## PdCoBi2O5 (P2/m), gap: HSE06, wavelength: 365, period: 100, width: 30, height: 150
r2SCAN+U with the gap of HSE06, with independent particles results
film refractive index at 365 nm: 2.98
k_film(365 nm): 0.49